Simulation summary

With DFT-PBEsol, we obtain for Ti6Os5Zn (#123) a volume of the unit cell (12 atoms) of 173.0 Å³. Calculations on In5BN4P2 (#156) with SevenNet-0+D3(BJ) (machine-learned potential) yield a volume of the unit cell (Z = 1) of 198.9 Å³ and a volume per atom of 16.57 Å³. With BEEF-vdW, we obtain for rock-salt CaS (#225) a volume of the unit cell (Z = 4) of 189.2 Å³. Calculations on Na2MgHgF6 (#146) with rev-vdW-DF2 yield a volume of the unit cell (hexagonal axes) of 416.0 Å³ and a number of formula units Z of 3. With r2SCAN0, we obtain for DyFeO3 orthoferrite a volume of the unit cell (20 atoms) of 221.0 Å³. With r2SCAN+rVV10, we obtain for Li2SiF6 (#150) a volume of the unit cell (Z = 3) of 254.9 Å³. Calculations on ZrPtCuAl (#216) with DFT-r2SCAN yield a volume of the unit cell (Z = 4) of 254.3 Å³. Calculations on PtTi2Te4 (P21/m) with r2SCAN+rVV10 yield a volume of the unit cell of 712.6 Å³, a number of atoms in the cell of 28 and a volume per atom of 25.45 Å³. Calculations on BeZn2S3 (#44) with PET-MAD-S 1.6 (machine-learned potential) yield a volume of the unit cell (12 atoms) of 212.7 Å³ and a volume per atom of 17.73 Å³. Calculations on ordered Sc0.5In0.5N (#156) with DFT (LDA) yield a volume of the unit cell of 58.02 Å³ and a number of atoms in the cell of 4. With DFT-r2SCAN, we obtain for RhPt3B2 (#12) a volume of the unit cell (24 atoms) of 306.0 Å³. Calculations on Ag3BrI2 (Imm2) with GFN1-xTB (tight binding) yield a volume of the unit cell (12 atoms) of 414.4 Å³ and a volume per atom of 34.53 Å³.